Computed values

crystal  space group  case  method  result
rhombohedral tungsten disulfide  -  sulfur 2p3/2 core state  HSE06  binding energy below the valence band edge 161.71 eV
ordered In0.875Al0.125Sb  F-43m  aluminum 2p3/2 core state  HSE06  binding energy below the valence band edge 73.31 eV
ordered Ga1.5Al0.5O3  R-3  oxygen 1s core state, reference: IrO2, in space group 136  r2SCAN  binding energy below the valence band edge 528.40 eV; core-level shift (CLS) -1.60 eV; core-level binding energy shift due to initial-state effects -3.60 eV; screening contribution to the core-level shift 2.00 eV
perovskite CaMoO3  -  molybdenum 3d5/2 core state  r2SCAN+U  binding energy below the valence band edge 229.06 eV
Al3BN4  Cm  B 1s core level, reference: ZrB2, in space group 191  r2SCAN  binding energy below the valence band edge 189.40 eV; core-level shift (CLS) 1.50 eV; core-level binding energy shift due to initial-state effects 0.06 eV; screening contribution to the core-level shift 1.43 eV
ordered Ga0.25Al0.75P  P-43m  phosphorus 2p core state, reference: CoP, in space group 62  r2SCAN  binding energy below the valence band edge 127.36 eV; core-level shift (CLS) -2.14 eV; core-level binding energy shift due to initial-state effects -2.85 eV; screening contribution to the core-level shift 0.71 eV
Sr2TmNbO6  Imm2  niobium 3d5/2 core state  HSE06  binding energy below the valence band edge 203.14 eV
stannite-type copper zinc germanium selenide  -  copper 2p core state, reference: copper, in space group 225  r2SCAN  binding energy below the valence band edge 932.24 eV; core-level shift (CLS) -0.46 eV; core-level binding energy shift due to initial-state effects -1.14 eV; screening contribution to the core-level shift 0.69 eV
Ta2W2O11  R-3m  tantalum 4f7/2 core state  HSE06  binding energy below the valence band edge 22.75 eV
Ba4In2Te2S5  P4/mbm  sulfur 2p3/2 core state  HSE06  binding energy below the valence band edge 159.60 eV
MgScGaS4  Pnma  sulfur 2p core state, reference: 2H-TaS2, in space group 194  r2SCAN  binding energy below the valence band edge 160.44 eV; core-level shift (CLS) -0.37 eV; core-level binding energy shift due to initial-state effects -1.18 eV; screening contribution to the core-level shift 0.81 eV
ordered Ge0.25Si0.75O2  P3_221  silicon 2p3/2 core state  HSE06  binding energy below the valence band edge 98.67 eV
Al2O3 (alumina)  Pbcn  oxygen 1s core state, reference: IrO2, in space group 136  r2SCAN  binding energy below the valence band edge 528.71 eV; core-level shift (CLS) -1.29 eV; core-level binding energy shift due to initial-state effects -3.98 eV; screening contribution to the core-level shift 2.69 eV
brownmillerite Sr2In2O5  -  strontium 3d5/2 core state  HSE06  binding energy below the valence band edge 130.45 eV
ordered AlSb0.125As0.875  F-43m  aluminum 2p3/2 core state  HSE06  binding energy below the valence band edge 72.80 eV
CuAu-type In0.5Ga0.5P  -  indium 3d5/2 core state  HSE06  binding energy below the valence band edge 441.13 eV
K6CoSe4  P6_3mc  potassium 2p core state, reference: potassium, in space group 229  r2SCAN  binding energy below the valence band edge 293.04 eV; core-level shift (CLS) -1.56 eV; core-level binding energy shift due to initial-state effects -2.39 eV; screening contribution to the core-level shift 0.83 eV
SrAg2V4O12  P4/nbm  silver 3d core state, reference: silver, in space group 225  r2SCAN  binding energy below the valence band edge 366.21 eV; core-level shift (CLS) -2.09 eV; core-level binding energy shift due to initial-state effects -3.40 eV; screening contribution to the core-level shift 1.31 eV
Ba2PdF6  Cmce  barium 3d core state, reference: barium, in space group 229  r2SCAN  binding energy below the valence band edge 778.96 eV; core-level shift (CLS) -1.54 eV; core-level binding energy shift due to initial-state effects -4.27 eV; screening contribution to the core-level shift 2.73 eV
ordered Hf0.25Zr0.75O2  I-42m  hafnium 4f7/2 core state  HSE06  binding energy below the valence band edge 13.48 eV
La2NiO4  Cmce  La 3d5/2 core level  r2SCAN+U  binding energy below the valence band edge 829.82 eV
CsFe2S3  Cmcm  cesium 3d5/2 core state  HSE06  binding energy below the valence band edge 719.01 eV
K2NiF4-type calcium orthogermanate  -  calcium 2p core state, reference: calcium, in space group 225  r2SCAN  binding energy below the valence band edge 344.52 eV; core-level shift (CLS) -1.68 eV; core-level binding energy shift due to initial-state effects -4.21 eV; screening contribution to the core-level shift 2.52 eV
Ag2SeO4 (silver selenate)  Fddd  oxygen 1s core state  HSE06  binding energy below the valence band edge 528.65 eV